When SrCa3Pd (Pm) is calculated with r2SCAN, the energy above hull (E_hull) is 49 meV atom⁻¹, the energy of cohesion is 2.72 eV atom⁻¹, the DOS(EF) is 0.74 per eV per atom, the bare Sommerfeld coefficient is 8.70 mJ/(mol K²) and the mass density is 2.85 g/cm³. When CaRhSi (P4/nmm) is calculated with PBEsol+DMFT, the Sommerfeld constant is 3.318 mJ/(mol K²). When NiRaH4 (Cmcm, #63) is calculated with r2SCAN, the energy above hull (E_hull) is 26 meV atom⁻¹, the energy of cohesion is 2.91 eV atom⁻¹, the DOS(EF) is 0.03 per eV per atom, the bare Sommerfeld coefficient is 0.48 mJ/(mol K²), the mass density is 6.49 g/cm³ and the spin-orbit-corrected formation energy per atom is -0.336 eV atom⁻¹. We ran r2SCAN, quasi-harmonic to first order, at constant pressure, with the electrons' part, if any on Al3ScO6 (C2/m, #12) and found that its heat capacity at constant pressure at 300 K (r2SCAN) is 166 J/(mol K). We ran PBEsol+DMFT on Ru12La (I4/mmm, #139) and found that its Sommerfeld constant is 48.24 mJ/(mol K²). When La2MgCoSb (P4/mmm) is calculated with r2SCAN+rVV10, the energy above hull (E_hull) is 143 meV atom⁻¹, the energy of cohesion is 4.15 eV atom⁻¹, the DOS(EF) is 0.42 per eV per atom, the bare Sommerfeld coefficient is 5.00 mJ/(mol K²), the mass density is 6.16 g/cm³ and the spin-orbit-corrected formation energy per atom is -0.536 eV atom⁻¹. When NiAg2Al3 (P3m1) (on the lattice of NiAg2In3) is calculated with PBEsol+DMFT, the Sommerfeld constant is 6.186 mJ/(mol K²). We ran r2SCAN on FeCrV4 (C2/m, #12) and found that its energy above hull (E_hull) is 0.0 meV atom⁻¹, its energy of cohesion is 4.53 eV atom⁻¹, its DOS(EF) is 0.55 per eV per atom, its bare Sommerfeld coefficient is 7.80 mJ/(mol K²) and its mass density is 6.90 g/cm³. When the (010) surface plane of Ti6O (Cmmm, #65) (8.1 Å thick layer) is calculated with PBEsol+DMFT, the Sommerfeld constant is 37.905 mJ/(mol K²). We ran r2SCAN on Er2B2O5Cl2 (Pbam, #55) and found that its vibrational entropy at 50 K is 34 J/(mol K), its vibrational entropy at 100 K is 90 J/(mol K), its vibrational entropy at 200 K is 184 J/(mol K), its vibrational entropy at 298 K is 254 J/(mol K), its vibrational entropy at 600 K is 406 J/(mol K) and its vibrational entropy at 1000 K is 534 J/(mol K). When Zn4Cu3Pt2 (C2/m, #12) is calculated with r2SCAN, the energy above hull (E_hull) is 10 meV atom⁻¹, the energy of cohesion is 3.56 eV atom⁻¹, the DOS(EF) is 0.25 per eV per atom, the bare Sommerfeld coefficient is 5.22 mJ/(mol K²), the mass density is 11.77 g/cm³ and the spin-orbit-corrected formation energy per atom is -0.332 eV atom⁻¹. When Cu6Sn5 with 3/12 of the Cu sublattice occupied by Ag is calculated with r2SCAN, the volume change vs. the unreacted elements is -3.66 %, the enthalpy of formation is -0.00826 eV/atom and the E_hull (compound itself excluded from the hull) is 0.036 eV/atom. We ran PBEsol+DMFT on a thin (110)-oriented layer of Cu4Ni (approx. thickness: 8 Å, orientation: {210} (parent cubic basis)) and found that its Sommerfeld constant is 7.785 mJ/(mol K²). When Ga2CuAsSe2 (I-4m2, #119) is calculated with r2SCAN, the vibrational entropy at 50 K is 25.8 J/(mol K), the vibrational entropy at 100 K is 74.4 J/(mol K), the vibrational entropy at 200 K is 154.8 J/(mol K), the vibrational entropy at 298 K is 209.4 J/(mol K), the vibrational entropy at 600 K is 310.8 J/(mol K) and the vibrational entropy at 1000 K is 386.4 J/(mol K). When Au2BaGeTe4 (I222, #23) is calculated with r2SCAN+rVV10, the energy above hull (E_hull) is 44 meV atom⁻¹, the energy of cohesion is 3.56 eV atom⁻¹, the DOS(EF) is 0.04 per eV per atom, the bare Sommerfeld coefficient is 0.72 mJ/(mol K²), the mass density is 7.05 g/cm³ and the spin-orbit-corrected formation energy per atom is -0.548 eV atom⁻¹. We ran r2SCAN, harmonic, at constant volume on TaV2C (Cmcm) and found that its molar heat capacity at constant volume at 298 K (harmonic, r²SCAN) is 81.2 J/(mol K). When Ni5HfGe (P4/mmm, #123) is calculated with r2SCAN, the energy above hull (E_hull) is 76 meV atom⁻¹, the energy of cohesion is 5.13 eV atom⁻¹, the DOS(EF) is 0.22 per eV per atom, the bare Sommerfeld coefficient is 3.64 mJ/(mol K²), the mass density is 10.06 g/cm³ and the spin-orbit-corrected formation energy per atom is -0.343 eV atom⁻¹. When Mo3Ta4 (P6/mmm, #191) is calculated with PBEsol+DMFT, the Sommerfeld constant is 17.220 mJ/(mol K²). We ran r2SCAN on Ba2Au4Zn3Bi (P-4m2) and found that its energy above hull (E_hull) is 100 meV atom⁻¹, its energy of cohesion is 2.99 eV atom⁻¹, its DOS(EF) is 0.46 per eV per atom, its bare Sommerfeld coefficient is 10.9 mJ/(mol K²), its mass density is 10.09 g/cm³ and its spin-orbit-corrected formation energy per atom is -0.538 eV atom⁻¹. When In4Cu2Y3 (C2/m, #12) is calculated with r2SCAN, the energy above hull (E_hull) is 32 meV atom⁻¹, the energy of cohesion is 3.81 eV atom⁻¹, the DOS(EF) is 0.50 per eV per atom, the bare Sommerfeld coefficient is 10.62 mJ/(mol K²) and the mass density is 6.86 g/cm³. When Pt8Ru (I4/mmm, #139) is calculated with r2SCAN, the energy above hull (E_hull) is 0.0 meV atom⁻¹, the energy of cohesion is 5.76 eV atom⁻¹, the DOS(EF) is 0.92 per eV per atom, the bare Sommerfeld coefficient is 19.53 mJ/(mol K²), the mass density is 20.09 g/cm³ and the spin-orbit-corrected formation energy per atom is -0.007 eV atom⁻¹. We ran r2SCAN+rVV10 on ordered NbTe1.5Se0.5 (P-6m2, #187) and found that its energy above hull (E_hull) is 27 meV atom⁻¹, its energy of cohesion is 4.60 eV atom⁻¹, its DOS(EF) is 0.40 per eV per atom, its bare Sommerfeld coefficient is 2.85 mJ/(mol K²), its mass density is 6.79 g/cm³ and its spin-orbit-corrected formation energy per atom is -0.638 eV atom⁻¹. When Cu2IrGa (P4/mmm) is calculated with r2SCAN, the energy above hull (E_hull) is 15 meV atom⁻¹, the energy of cohesion is 4.65 eV atom⁻¹, the DOS(EF) is 0.25 per eV per atom, the bare Sommerfeld coefficient is 2.32 mJ/(mol K²), the mass density is 12.62 g/cm³ and the spin-orbit-corrected formation energy per atom is -0.204 eV atom⁻¹. When PtZnSr3O6 (R-3c, #167) is calculated with r2SCAN, the isochoric heat capacity CV at T = 50 K is 46 J/(mol K), the isochoric heat capacity CV at T = 100 K is 117 J/(mol K), the isochoric heat capacity CV at T = 200 K is 194 J/(mol K), the isochoric heat capacity CV at T = 298 K is 228 J/(mol K), the isochoric heat capacity CV at T = 600 K is 261 J/(mol K) and the isochoric heat capacity CV at T = 1000 K is 270 J/(mol K). When Cd4AsP7 (P2) is calculated with r2SCAN, the direction-averaged CLTE at 300 K is 8.239 ×10⁻⁶ K⁻¹, the Grüneisen parameter at 300 K is 0.777, the isobaric heat capacity Cp at T = 300 K is 268.1 J/(mol K) and the entropy (298.15 K) is 371.2 J/(mol K). When La6MgGe2 (Immm) is calculated with r2SCAN, the energy above hull (E_hull) is 60 meV atom⁻¹, the energy of cohesion is 4.16 eV atom⁻¹, the DOS(EF) is 0.83 per eV per atom, the bare Sommerfeld coefficient is 17.55 mJ/(mol K²) and the mass density is 5.69 g/cm³. We ran r2SCAN on Ir5Sc2GeSi2 (P4/mbm, #127) and found that its energy above hull (E_hull) is 85 meV atom⁻¹, its energy of cohesion is 6.57 eV atom⁻¹, its DOS(EF) is 0.29 per eV per atom, its bare Sommerfeld coefficient is 6.8 mJ/(mol K²), its mass density is 12.94 g/cm³ and its spin-orbit-corrected formation energy per atom is -0.852 eV atom⁻¹. We ran r2SCAN on Ga2InMg8 (P-1, #2) and found that its energy above hull (E_hull) is 68 meV atom⁻¹, its energy of cohesion is 2.04 eV atom⁻¹, its DOS(EF) is 0.35 per eV per atom, its bare Sommerfeld coefficient is 9.1 mJ/(mol K²) and its mass density is 3.22 g/cm³. We ran r2SCAN on MoTaTi (P3m1, #156) and found that its energy above hull (E_hull) is 40 meV atom⁻¹, its energy of cohesion is 6.18 eV atom⁻¹, its DOS(EF) is 1.02 per eV per atom, its bare Sommerfeld coefficient is 7.20 mJ/(mol K²), its mass density is 10.75 g/cm³ and its spin-orbit-corrected formation energy per atom is -0.095 eV atom⁻¹. We ran r2SCAN on PdNiMgY (F-43m, #216) and found that its energy above hull (E_hull) is 114 meV atom⁻¹, its energy of cohesion is 4.12 eV atom⁻¹, its DOS(EF) is 0.60 per eV per atom, its bare Sommerfeld coefficient is 5.68 mJ/(mol K²) and its mass density is 6.46 g/cm³. When AgGaGeO4 (I-4) is calculated with r2SCAN, the vibrational entropy at 50 K is 22.4 J/(mol K), the vibrational entropy at 100 K is 58.1 J/(mol K), the vibrational entropy at 200 K is 119.0 J/(mol K), the vibrational entropy at 298 K is 168.0 J/(mol K), the vibrational entropy at 600 K is 270.9 J/(mol K) and the vibrational entropy at 1000 K is 355.6 J/(mol K). We ran r2SCAN on InY5 (P4/mmm, #123) and found that its energy above hull (E_hull) is 55 meV atom⁻¹, its energy of cohesion is 4.03 eV atom⁻¹, its DOS(EF) is 0.77 per eV per atom, its bare Sommerfeld coefficient is 10.86 mJ/(mol K²) and its mass density is 4.98 g/cm³.